{"formula": "Cu3Co9O16", "sg": "C222, #21", "xc": "r2SCAN+U", "hole effective mass along the b axis [m_0]": 4.7, "hole mass parallel to the c-axis [m_0]": 6.2, "mh* along a [m_0]": 13}
{"formula": "ordered Mg0.5Zn0.5Se", "sg": "R-3m, #166", "case": "-1% biaxial strain in the (0001) plane", "xc": "PET-MAD-S 1.6 (machine-learned potential)", "average volume per atom [Å^3/atom]": 19.5}
{"formula": "Hf2MoCo", "sg": "P4/mmm, #123", "xc": "DFT (r2SCAN)", "L* value": 76, "CIELAB a*": 0.00, "yellowness (b*)": -1, "C*ab": 2}
{"formula": "LiNb3O8", "sg": "Cmcm, #63", "case": "Ni at the Li position (Ni(Li))", "xc": "r2SCAN with HSE06 band edges", "remark": "further charges may be stable", "zero-phonon energy for electron capture at a centre of charge +2 [eV]": 2.89, "relaxation energy for electron capture in charge state +2 [eV]": 1.45, "average phonon energy for electron capture in charge state +2 [meV]": 71, "classical activation energy for non-radiative electron capture by a centre of charge +2 [eV]": 0.36, "peak emission energy Eem for electron capture at charge +2 (if radiative) [eV]": 1.44, "emission linewidth at 300 K for electron capture by the +2 charge state [eV]": 0.80}
{"formula": "CaLaAg", "sg": "P-62m", "xc": "DFT (r2SCAN)", "unsigned quadrupole coupling constant (QCC) of La [MHz]": 17.2, "frequency of the uppermost La NQR line [MHz]": 3.29}
{"formula": "Cs2Pb2(CO3)TeF2", "sg": "P-6m2, #187", "xc": "DFT (r2SCAN)", "magnetic moment per atom [μ_B/atom]": 0.00}
{"formula": "KTl5Br6", "sg": "C2/m, #12", "xc": "r2SCAN+rVV10", "number of 3p electrons per potassium atom in filled states": 6.0, "normalized first moment of the occupied K 3p projected density of states about the VBM [eV]": -12.68, "number of 6s electrons per thallium atom in filled states": 1.9, "normalized first moment of the occupied Tl 6s projected density of states about the VBM [eV]": -3.76, "number of 6p electrons per thallium atom in filled states": 0.8, "number of 4p electrons per bromine atom in filled states": 5.4}
{"formula": "NaSr2OsO6", "sg": "P21/c, #14", "xc": "DFT (r2SCAN)", "PDOS(EF) of strontium 4d orbitals per eV per atom of Sr": 0.042, "PDOS(EF) of osmium 5d orbitals per eV per atom of Os": 0.88, "PDOS(EF) of oxygen 2p orbitals per eV per atom of O": 0.15}
{"formula": "Pd5AgZn6", "sg": "Cmmm, #65", "xc": "DFT (r2SCAN)", "bare plasma frequency ωpl [eV]": 6.99, "rms band velocity at the Fermi level [×10⁵ m/s]": 11.0, "ρ0 × λ [×10⁻¹⁶ Ω m²]": 11.7, "plasma frequency along the direction where it is lowest [eV]": 6.04, "largest intraband plasma frequency [eV]": 8.60, "ρ0λ along the best axis [×10⁻¹⁶ Ω m²]": 8.23}
{"formula": "CdI2-type NiO2", "case": "missing O atom (v(O))", "xc": "r2SCAN+rVV10 with HSE06 band edges", "unpaired electron count at charge 0": 0.00, "unpaired electron count at charge -1": 1}
{"formula": "Fe2InO4", "sg": "C2/m, #12", "xc": "r2SCAN+U", "magnetic moment per atom [μ_B/atom]": 0.00}
{"formula": "Hf8Ir2AgAu", "sg": "I4/mmm", "xc": "DFT (PBEsol)", "formation energy [eV atom⁻¹]": -0.46}
{"formula": "Sr6PuO8", "sg": "Fm-3m, #225", "xc": "hybrid DFT (HSE06)", "calculated min. direct gap [eV]": 3.68}
{"formula": "AlGaAs2(110) contacted by LaZn4", "xc": "DFT (r2SCAN)", "interface energy E_int [J/m²]": -0.23}
{"formula": "In2Nb4O11", "sg": "R-3c, #167", "xc": "r2SCAN with the gap of HSE06, with independent particles", "Im(ñ) of the film at 248 nm": 1.64, "film refractive index at 248 nm": 2.83}
{"formula": "ZrTiGe", "sg": "P-62m", "case": "at 10 GPa", "xc": "PET-MAD-S 1.6 (machine-learned potential)", "average volume per atom [Å^3/atom]": 17.4}
{"formula": "amorphous silicon aluminum oxide (Si0.7Al0.3O1.85)", "xc": "hybrid DFT (HSE06)", "remark": "a learned potential made the glass", "calculated bandgap with tail states [eV]": 6.002}
{"formula": "CoMn5O12", "sg": "C2/m, #12", "case": "at 600 K", "xc": "r2SCAN+U+rVV10", "median phonon MFP for thermal transport [nm]": 31, "median phonon group velocity (heat-carrying modes) [km/s]": 5.2, "median lifetime of heat-carrying phonons [ps]": 5.7}
{"formula": "RhFeNi2O6", "sg": "R3, #146", "case": "R3 order with 50% unlike pairs", "xc": "vdW-DF2", "magnetic moment per atom [μ_B/atom]": 0.31}
{"formula": "BaGeTeO6", "sg": "P-6c2, #188", "case": "hole-type charge carriers", "xc": "HSE06+SOC", "thermoelectric power (TEP) at 600 K with doping of 1e+18 per cubic centimetre [uV/K]": 773, "thermoelectric power (TEP) at 600 K with doping of 1e+19 per cubic centimetre [uV/K]": 574, "thermoelectric power (TEP) at 600 K with doping of 1e+20 per cubic centimetre [uV/K]": 378, "thermoelectric power (TEP) at 600 K with doping of 1e+21 per cubic centimetre [uV/K]": 192}
{"formula": "FrTlI2", "sg": "R-3m", "xc": "r2SCAN+rVV10", "average atomic basin volume of francium from Bader analysis [Å^3]": 46.8, "average atomic basin volume of thallium from Bader analysis [Å^3]": 35.2, "average atomic basin volume of iodine from Bader analysis [Å^3]": 57.0}
{"formula": "Ca3NiAg", "sg": "P21/m, #11", "xc": "DFT (r2SCAN)", "second-order elastic constant C46 [GPa]": 1.9}
{"formula": "Bi2OS2(001) with a SrHfO3(010) overlayer", "xc": "r2SCAN+rVV10 with HSE06 band edges", "band offset VBM(SrHfO3) − VBM(Bi2OS2) [eV]": -1.92, "band offset CBM(SrHfO3) − CBM(Bi2OS2) [eV]": 2.88}
{"formula": "Rb2ZnH4", "sg": "I4/mmm, #139", "xc": "hybrid DFT (HSE06)", "lowest optical-branch frequency at the BZ center (negative for an imaginary mode) [cm-1]": -301.1}